Simulation summary

At the DFT-r2SCAN level, rhombohedral CrAgIn₈ in R-3m (remark: the magnetic order is undecided) shows a total spin moment per formula unit of 0.00 μB.
According to DFT-r2SCAN, CaMnB4 in Pbam has a total spin moment per formula unit of 0.00 μB.
At the r2SCAN+U level, monoclinic Ca₃MnO₄ in C2/m shows a total spin moment per formula unit of 0.00 μB.
According to DFT-r2SCAN, tetragonal Ta₄Nb₃Fe in P4/mmm has a total spin moment per formula unit of 0.8 μB.
At the PBE+U level, Ba2NiAl3O8 in P21 (remark: another spin order may be lower) shows a total spin moment per formula unit of 3.00 μB.
At the r2SCAN+rVV10 level, monoclinic Bi₈Ge₇MoTe₂₀ in Cm (remark: the magnetic order is undecided) shows a total spin moment per formula unit of 3.44 μB.
According to DFT-PBEsol, PuIn2 in P6/mmm (remark: not the ground state) has a total spin moment per formula unit of 5.75 μB.
According to r2SCAN+U, FeScTiO5 in P-1 has a total spin moment per formula unit of 0.00 μB.